Computed values

rhombohedral La2PtAl3 [R-3m] / HSE / lowest zone-centre optic mode frequency (negative when imaginary) 80.57 cm⁻¹
tetragonal Zn3Al2 [I4/mmm] / HSE / theoretical Eg 0.00 eV